{"formula": "K5NaO8Sb2", "sg": "P2, monoclinic", "xc": "DFT-PBEsol", "cell volume V [Å³]": 255.2, "number of formula units Z": 1}
{"formula": "CoGe2F6", "sg": "P-1", "xc": "rev-vdW-DF2", "volume of the conventional unit cell (Z = 1) [Å³]": 139.6, "volume per atom [Å³]": 15.51}
{"formula": "AlVCl6", "sg": "R-3", "xc": "DFT-r2SCAN", "unit cell volume (hexagonal axes) [Å³]": 501.5, "number of atoms in the cell": 24}
{"formula": "IrCuAl4", "sg": "P4/mmm", "xc": "DFT-PBE", "volume of the unit cell (6 atoms) [Å³]": 102.3, "volume per atom [Å³]": 17.05}
{"formula": "Si", "xc": "DFT-PBE", "unit cell volume (8 atoms) [Å³]": 163.6, "volume per atom [Å³]": 20.44}
{"formula": "CoO6Te2Zn", "sg": "P21/c, monoclinic", "xc": "r²SCAN+rVV10", "cell volume V [Å³]": 238.2, "number of formula units Z": 2, "volume per atom [Å³]": 11.91}
{"formula": "Ba2IrNiO6", "sg": "Fm-3m, cubic", "xc": "DFT-HSE06", "cell volume V [Å³]": 518.7, "number of atoms in the cell": 40}
{"formula": "HfHgTe2", "sg": "P3m1, trigonal", "xc": "DFT-r2SCAN", "unit-cell volume (Z = 1) [Å³]": 141.2}
{"formula": "MoN2O2Y2", "sg": "P-6m2, hexagonal", "xc": "DFT-PBEsol", "cell volume (7 atoms) [Å³]": 93.36}
{"formula": "Al2O6Sr3", "sg": "R-3c, rhombohedral", "xc": "DFT-HSE06", "unit cell volume (hexagonal axes) [Å³]": 3035, "number of formula units Z": 18}
{"formula": "CaLi2O5Sc2", "sg": "Cm, monoclinic", "xc": "DFT-HSE06", "unit-cell volume (20 atoms) [Å³]": 228.8, "volume per atom [Å³]": 11.44}
{"formula": "GaRuO4", "sg": "I41md", "xc": "DFT-r2SCAN", "cell volume (Z = 4) [Å³]": 247.4}